DFT results

crystal & symmetry & functional & result \\
\hline
La2NiRhSi4 & Amm2 & r²SCAN & E_above_hull 51 meV/atom; cohesion energy 5.44 eV per atom; electronic DOS g(EF) 0.50 per eV per atom; unrenormalised electronic heat capacity coefficient 9.44 mJ/(mol K²); mass density 6.16 g/cm3 \\
Sc2HfAl9 & P4/mmm & r²SCAN & E_above_hull 4 meV/atom; cohesion energy 4.36 eV per atom; electronic DOS g(EF) 0.30 per eV per atom; unrenormalised electronic heat capacity coefficient 8.5 mJ/(mol K²); mass density 4.18 g/cm3; formation energy with SOC -0.462 eV per atom \\